{"formula": "P4/mbm YB4(110) on Pmmn Cu3Al(001)", "xc": "r2SCAN+rVV10", "interface separation energy [J m-2]": 2.90, "shortest interatomic distance across the interface [Å]": 2.00, "contact potential difference (CPD) [eV]": 0.03}
{"formula": "Ta3B2(100)/Sb2Se3(100) junction", "xc": "r2SCAN+rVV10", "remark": "this method failed a lab check: work of separation", "interface separation energy [J m-2]": 2.72}
{"formula": "Nb3Pt(110)/TiO2(101) (I41/amd) junction", "xc": "r2SCAN+rVV10", "remark": "this method failed a lab check: work of separation", "interface separation energy [J m-2]": 2.32}
{"formula": "cubic ZnS(110)/Cu2CdSnS4(001) junction", "xc": "r2SCAN+rVV10", "interface separation energy [J m-2]": 0.336, "shortest interatomic distance across the interface [Å]": 2.38, "interfacial dipole energy [eV]": -0.415}